Calculated properties

compound & space group & case & theory & result \\
\hline
Sn3GeSi4 & P-43m & temperature: 300 & Boltzmann equation in PET-MAD, on a structure that the potential relaxed and DFT didn't & MLIP-BTE ⟨κ_lat⟩ at 300 K 48.46 W/m-K; MLIP-BTE lattice thermal conductivity κ_L in the best-conducting direction at 300 K 48.46 W/m-K; phonon thermal conductivity κ_ph in the direction where it is lowest, from the Boltzmann equation with an ML potential at 300 K 48.46 W/m-K; highest-to-lowest directional ratio of lattice thermal conductivity κ_l at 300 K obtained by solving the BTE with a machine learning potential (MLP) 1.00; orientation-averaged phonon thermal conductivity at 300 K excluding phonon-isotope scattering (BTE with MLIP force constants) 55.73 W/m-K; mode-averaged relative phonon linewidth ⟨Γ/ω⟩ (MLFF + BTE, 300 K) 0.24 % \\
RbAlO2 (rubidium aluminate) & Pbca & temperature: 300 & Boltzmann equation in PET-MAD, on a structure that the potential relaxed and DFT didn't & MLIP-BTE ⟨κ_lat⟩ at 300 K 1.93 W/m-K; MLIP-BTE lattice thermal conductivity κ_L in the best-conducting direction at 300 K 2.06 W/m-K; phonon thermal conductivity κ_ph in the direction where it is lowest, from the Boltzmann equation with an ML potential at 300 K 1.77 W/m-K; highest-to-lowest directional ratio of lattice thermal conductivity κ_l at 300 K obtained by solving the BTE with a machine learning potential (MLP) 1.17; orientation-averaged phonon thermal conductivity at 300 K excluding phonon-isotope scattering (BTE with MLIP force constants) 1.93 W/m-K; mode-averaged relative phonon linewidth ⟨Γ/ω⟩ (MLFF + BTE, 300 K) 7.50 % \\
CdAu2SnS4 & C2/m & temperature: 300 & Boltzmann equation in PET-MAD, on a structure that the potential relaxed and DFT didn't & MLIP-BTE ⟨κ_lat⟩ at 300 K 2.95 W/m-K; orientation-averaged phonon thermal conductivity at 300 K excluding phonon-isotope scattering (BTE with MLIP force constants) 2.97 W/m-K; mode-averaged relative phonon linewidth ⟨Γ/ω⟩ (MLFF + BTE, 300 K) 3.55 %; MLIP-BTE fraction of phonon thermal conductivity arising from intermode tunneling at 300 K 4.61 %; fraction of the scattering of heat-carrying phonons arising from four-phonon (4ph) processes at 300 K in a Boltzmann transport calculation with a machine learning interatomic potential (MLIP) 18.5 %; mean free path above which phonons carry half of the heat at 300 K (Boltzmann transport, machine-learned potential) 45.3 nm \\
CaPo (calcium polonide) & P63/mmc & temperature: 300 & Boltzmann equation in PET-MAD, on a structure that the potential relaxed and DFT didn't & MLIP-BTE ⟨κ_lat⟩ at 300 K 3.37 W/m-K; MLIP-BTE lattice thermal conductivity κ_L in the best-conducting direction at 300 K 3.44 W/m-K; phonon thermal conductivity κ_ph in the direction where it is lowest, from the Boltzmann equation with an ML potential at 300 K 3.21 W/m-K; highest-to-lowest directional ratio of lattice thermal conductivity κ_l at 300 K obtained by solving the BTE with a machine learning potential (MLP) 1.07; orientation-averaged phonon thermal conductivity at 300 K excluding phonon-isotope scattering (BTE with MLIP force constants) 3.38 W/m-K; mode-averaged relative phonon linewidth ⟨Γ/ω⟩ (MLFF + BTE, 300 K) 2.65 % \\
Bi2CuO4 (copper bismuth oxide) & P4/ncc & temperature: 300 & Boltzmann equation in PET-OMat, on a structure that the potential relaxed and DFT didn't & MLIP-BTE ⟨κ_lat⟩ at 300 K 3.38 W/m-K; MLIP-BTE lattice thermal conductivity κ_L in the best-conducting direction at 300 K 3.64 W/m-K; phonon thermal conductivity κ_ph in the direction where it is lowest, from the Boltzmann equation with an ML potential at 300 K 3.25 W/m-K; highest-to-lowest directional ratio of lattice thermal conductivity κ_l at 300 K obtained by solving the BTE with a machine learning potential (MLP) 1.12; orientation-averaged phonon thermal conductivity at 300 K excluding phonon-isotope scattering (BTE with MLIP force constants) 3.38 W/m-K; mode-averaged relative phonon linewidth ⟨Γ/ω⟩ (MLFF + BTE, 300 K) 3.17 % \\
TlAlSiO4 & R3c & temperature: 300 & Boltzmann equation in PET-MAD, on a structure that the potential relaxed and DFT didn't & MLIP-BTE ⟨κ_lat⟩ at 300 K 1.46 W/m-K; MLIP-BTE lattice thermal conductivity κ_L in the best-conducting direction at 300 K 1.50 W/m-K; phonon thermal conductivity κ_ph in the direction where it is lowest, from the Boltzmann equation with an ML potential at 300 K 1.40 W/m-K; highest-to-lowest directional ratio of lattice thermal conductivity κ_l at 300 K obtained by solving the BTE with a machine learning potential (MLP) 1.07; orientation-averaged phonon thermal conductivity at 300 K excluding phonon-isotope scattering (BTE with MLIP force constants) 1.47 W/m-K; mode-averaged relative phonon linewidth ⟨Γ/ω⟩ (MLFF + BTE, 300 K) 3.99 % \\
LiAsTeO6 & P42nm & temperature: 300 & Boltzmann equation in PET-MAD, on a structure that the potential relaxed and DFT didn't & MLIP-BTE ⟨κ_lat⟩ at 300 K 18.36 W/m-K; MLIP-BTE lattice thermal conductivity κ_L in the best-conducting direction at 300 K 20.21 W/m-K; phonon thermal conductivity κ_ph in the direction where it is lowest, from the Boltzmann equation with an ML potential at 300 K 17.44 W/m-K; highest-to-lowest directional ratio of lattice thermal conductivity κ_l at 300 K obtained by solving the BTE with a machine learning potential (MLP) 1.16; orientation-averaged phonon thermal conductivity at 300 K excluding phonon-isotope scattering (BTE with MLIP force constants) 18.65 W/m-K; mode-averaged relative phonon linewidth ⟨Γ/ω⟩ (MLFF + BTE, 300 K) 1.21 % \\
ZnAl3O4N & R3m & temperature: 300, grain: 20 & Boltzmann equation in PET-MAD, on a structure that the potential relaxed and DFT didn't & MLIP-BTE ⟨κ_lat⟩ at 300 K 16.35 W/m-K; orientation-averaged phonon thermal conductivity at 300 K excluding phonon-isotope scattering (BTE with MLIP force constants) 16.50 W/m-K; mode-averaged relative phonon linewidth ⟨Γ/ω⟩ (MLFF + BTE, 300 K) 1.33 %; MLIP-BTE fraction of phonon thermal conductivity arising from intermode tunneling at 300 K 2.01 %; fraction of the scattering of heat-carrying phonons arising from four-phonon (4ph) processes at 300 K in a Boltzmann transport calculation with a machine learning interatomic potential (MLIP) 7.8 %; mean free path above which phonons carry half of the heat at 300 K (Boltzmann transport, machine-learned potential) 13.9 nm \\
Be5PoTe4 & R3m & temperature: 300 & Boltzmann equation in PET-MAD, on a structure that the potential relaxed and DFT didn't & MLIP-BTE ⟨κ_lat⟩ at 300 K 32.94 W/m-K; orientation-averaged phonon thermal conductivity at 300 K excluding phonon-isotope scattering (BTE with MLIP force constants) 45.61 W/m-K; mode-averaged relative phonon linewidth ⟨Γ/ω⟩ (MLFF + BTE, 300 K) 0.38 %; fraction of the scattering of heat-carrying phonons arising from four-phonon (4ph) processes at 300 K in a Boltzmann transport calculation with a machine learning interatomic potential (MLIP) 12.0 %; mean free path above which phonons carry half of the heat at 300 K (Boltzmann transport, machine-learned potential) 113.4 nm \\
PbSnO3 & R-3 & temperature: 300 & Boltzmann equation in PET-MAD, on a structure that the potential relaxed and DFT didn't & MLIP-BTE ⟨κ_lat⟩ at 300 K 11.30 W/m-K; orientation-averaged phonon thermal conductivity at 300 K excluding phonon-isotope scattering (BTE with MLIP force constants) 11.38 W/m-K; mode-averaged relative phonon linewidth ⟨Γ/ω⟩ (MLFF + BTE, 300 K) 1.31 %; MLIP-BTE fraction of phonon thermal conductivity arising from intermode tunneling at 300 K 1.92 %; fraction of the scattering of heat-carrying phonons arising from four-phonon (4ph) processes at 300 K in a Boltzmann transport calculation with a machine learning interatomic potential (MLIP) 4.9 %; mean free path above which phonons carry half of the heat at 300 K (Boltzmann transport, machine-learned potential) 108.8 nm \\